{"formula": "SrCaMnF6", "sg": "P312", "xc": "r2SCAN+U", "shear modulus [GPa]": 25.1, "Young's modulus [GPa]": 66.8, "Poisson ratio": 0.33, "density [g/cm³]": 3.51, "hydrostatic bulk modulus [GPa]": 59.8, "universal anisotropy index": 1.3}
{"formula": "zircon-type ScVO4", "xc": "r2SCAN", "energy above hull [meV/atom]": 0.0, "cohesive energy [eV/atom]": 6.48, "density [g/cm³]": 3.78, "observed": "density = 3600 kg/m³, or 3.6 g/cm³"}